FeNiPd2 (I4/mmm) was studied in r²SCAN, where its net magnetic moment per f.u. equals 4.71 Bohr magnetons.
Ge₃Hf₄O₁₆Rb₄ (R3m) was studied in r2SCANh, where its net magnetic moment per f.u. equals 0.00 Bohr magnetons.
Cu₇K₂Te₆ (R32) was studied in r2SCAN+rVV10, where its net magnetic moment per f.u. equals 0.00 Bohr magnetons.
CuLiO₉P₃ (P2₁2₁2₁) was studied in r²SCAN, where its net magnetic moment per f.u. equals 0.00 Bohr magnetons.
CuPbF6 (R-3) was studied in HSE (remark: another spin order may be lower), where its net magnetic moment per f.u. equals 1.00 Bohr magnetons.
cobalt aluminide (P6₃/mmc) was studied in DFT-LDA, where its net magnetic moment per f.u. equals 0.37 Bohr magnetons.
barium disulfide (Cmce) was studied in rev-vdW-DF2, where its net magnetic moment per f.u. equals 0.00 Bohr magnetons.
Within r2SCAN+rVV10, Br₅Cs₂Sb (I4mm) is found to have a net magnetic moment per f.u. of 0.00 Bohr magnetons.